Calculated properties

Zn₁₄Ta₁₃S₁₅ in P4̄m2 (wavelength: 555, thickness: 200) was studied in r²SCAN, where its CIELAB b* equals 1, its chroma in the L*a*b* color space equals 3, its planar-surface αs equals 59 %, its visible light transmittance of a film 200 nm thick equals 0.00 %, its spectral width of the hyperbolic region equals 0.00 eV and its reflectivity difference ΔR between polarisations at λ = 555 nm equals 5 points. Within r²SCAN, ScAg₃ in I4/mmm (wavelength: 633, thickness: 10) is found to have a CIELAB b* of 4, a chroma in the L*a*b* color space of 7, a planar-surface αs of 42 %, a visible light transmittance of a film 10 nm thick of 39 %, a spectral width of the hyperbolic region of 0.00 eV and a reflectivity difference ΔR between polarisations at λ = 633 nm of 17 points. distorted rutile MoO₂ (wavelength: 555, thickness: 200) was studied in PBEsol, where its CIELAB b* equals 9, its chroma in the L*a*b* color space equals 19, its planar-surface αs equals 56 %, its visible light transmittance of a film 200 nm thick equals 1 %, its spectral width of the hyperbolic region equals 0.00 eV and its reflectivity difference ΔR between polarisations at λ = 555 nm equals 7 points.